trigonal CuYTe<sub>2</sub>(0001) surface [P3m1]
functional: r²SCAN
remark: may be polar
surface energy: 0.28 J/m²

monoclinic Au<sub>2</sub>Cs<sub>4</sub>HBr [P2/m]
functional: r²SCAN+rVV10
electron mass (at 4° from the normal to the bc plane): 0.54 m_e
electron mass (along b): 0.56 m_e
electron mass (at 4° from c): 1.3 m_e

orthorhombic CoIr<sub>2</sub>Ta [Amm2], cell parameters taken from MoIr<sub>2</sub>Co
functional: MACE-MPA-0 (machine-learned potential)
bulk modulus: 398 GPa

CaSi/H-terminated diamond(110) stack
functional: r²SCAN with HSE06 band edges
remark: this method failed its lab check
electron barrier: 4.02 eV
hole barrier: 1.27 eV

C21H16ClNO [P-1]
functional: r²SCAN+rVV10
energy above hull: 223 meV/atom
cohesive energy: 5.25 eV/atom
density: 1.40 g/cm³

amorphous Si75K25 oxide
functional: r²SCAN+rVV10
remark: a learned potential made the glass; the cells have voids
Cahill-Pohl minimum thermal conductivity at 300 K: 0.80 W/(m K)
Cahill-Pohl minimum thermal conductivity at high temperature: 0.87 W/(m K)
longitudinal speed of sound: 4.66 km/s
transverse speed of sound: 2.69 km/s

triclinic C<sub>20</sub>H<sub>22</sub>F<sub>4</sub>I<sub>2</sub>N<sub>4</sub>O<sub>2</sub> [P-1]
functional: r²SCAN+rVV10
energy above hull: 289 meV/atom
cohesive energy: 4.68 eV/atom
density: 2.08 g/cm³
formation energy with spin-orbit coupling: -0.291 eV/atom

orthorhombic CoFeNb [Imma]
functional: r²SCAN
field gradient Vzz (Nb): 0.79 ×10²¹ V/m²
field gradient's asymmetry (Nb): 0.25
quadrupole coupling size (Nb): 6.15 MHz
highest NQR line (Nb): 1.02 MHz
field gradient Vzz (Fe): -2.06 ×10²¹ V/m²
field gradient's asymmetry (Fe): 0.20

Ga4Al2P3Sb3 [P3m1], neutral Ga-on-Al antisite (next to 3 P and 1 Sb), 36-atom cell, from the pure elements
functional: r²SCAN+D3(BJ)
remark: doubtful: it includes the strain energy of another functional's geometry
formation energy: 0.35 eV

tetragonal Ni<sub>2</sub>SrSi<sub>2</sub> [I4/mmm]
functional: SevenNet-0 (machine-learned potential)
shear modulus (Hill average): 30.34 GPa
Young's modulus (Hill average): 80.52 GPa
elastic constant C11: 139.7 GPa
elastic constant C12: 55.18 GPa
elastic constant C13: 56.54 GPa
elastic constant C33: 94.09 GPa

tetragonal CoSr<sub>2</sub>LiN<sub>2</sub> [P4<sub>2</sub>/mnm]
functional: r²SCAN
Curie temperature: 71 K
mean field temperature: 95 K
Curie Weiss temperature: 95 K
magnon bandwidth: 40 meV
spin wave stiffness: 97 meV Å²
exchange stiffness: 0.73 pJ/m

tetragonal Pt<sub>4</sub>HfCa<sub>3</sub> [P4/mmm]
functional: r²SCAN
field gradient's asymmetry (Hf): 0.00

orthorhombic HgNH<sub>2</sub>Cl [Pmma], conduction electrons
functional: r²SCAN + spin-orbit coupling
highest power factor over relaxation time (300 K): 3.4 ×10¹⁰ W/(m K² s)
highest power factor over relaxation time (600 K): 9.3 ×10¹⁰ W/(m K² s)
highest power factor over relaxation time (900 K): 16 ×10¹⁰ W/(m K² s)

monoclinic Sn<sub>2</sub>Cd<sub>2</sub>AsP<sub>3</sub> [C2]
functional: r²SCAN+rVV10
hole mass (normal to the bc plane): 0.29 m_e
hole mass (along b): 0.41 m_e
hole mass (along c): 0.45 m_e

rutile SnO2 [P42/mnm], In on Sn's site next to N on O's site
functional: HSE06
metastable transition level above valence band (0/-1): 1.26 eV
metastable transition level below conduction band (0/-1): 1.58 eV

rhombohedral Cu<sub>3</sub>LaTe<sub>3</sub> [R-3]
functional: r²SCAN+rVV10 and r²SCAN
mean longitudinal polar phonon: 17 meV

triclinic C<sub>13</sub>H<sub>6</sub>S<sub>12</sub> [P-1]
functional: rVV10
hole mass (harmonic mean over directions): 1.166 m_e

trigonal BaGe<sub>4</sub>O<sub>9</sub> [P321], carbon incorporated on the oxygen sublattice, on the 6g position, fractional coordinates 0.25, 0.51, 0.33
functional: r²SCAN with HSE06 band edges
remark: further charges may be stable; The perfect crystal gains by a distortion that a defect or a carrier set off in another calculation, so it is probably unstable at 0 K, and these numbers are for the undistorted form
transition level above valence band (+4/+2): 2.08 eV
transition level below conduction band (+4/+2): 3.11 eV
transition level above valence band (+2/0): 2.47 eV
transition level below conduction band (+2/0): 2.72 eV
transition level above valence band (0/-1): 4.02 eV

monoclinic BiCdTl<sub>3</sub> [P2<sub>1</sub>/m]
functional: PBEsol
bulk modulus: 38 GPa

triclinic C<sub>14</sub>H<sub>17</sub>N<sub>3</sub>O<sub>3</sub> [P-1]
functional: r²SCAN+rVV10 shifted to the HSE06 gap
calculated onset above band gap: 0.05 eV
onset of direct absorption at 10 per μm: 3.53 eV
direct absorption at 589 nm: 0.00 per μm
efficiency of an ideal solar cell 0.5 μm thick by direct absorption: 10.0 %

tetragonal ordered Mg<sub>0.5</sub>Cd<sub>0.5</sub>Te [P-4m2], (001) in-plane biaxial strain of +3%, no out-of-plane cell relaxation
functional: LDA
energy relative to the unstrained cell: 15.71 meV/atom
mean in-plane stress, positive in tension: 2.426 GPa

orthorhombic ZnGdCsSe<sub>3</sub> [Cmcm], for T = 300 K
functional: r²SCAN+rVV10
frequency below which heat is carried in 100 nm grains (50%): 45 cm-1
frequency below which heat is carried in 100 nm grains (90%): 137 cm-1

trigonal MnMg<sub>5</sub>Sb<sub>4</sub> [P3m1]
functional: r²SCAN+rVV10
energy above hull: 27 meV/atom
cohesive energy: 2.79 eV/atom
density: 4.33 g/cm³
formation energy with spin-orbit coupling: -0.416 eV/atom

tetragonal Ga<sub>2</sub>BiSe<sub>4</sub>(100) surface [P4/nnc]
functional: r²SCAN+rVV10
surface energy: 0.36 J/m²